Simulation summary

Compound, Symmetry, System, Method, V_atom (PBE) [A^3/atom], PBE formation energy [eV per atom]
CuPdSn, "P6₃/mmc, no. 194", compare: mixture, DFT (PBE), 16.82, -0.199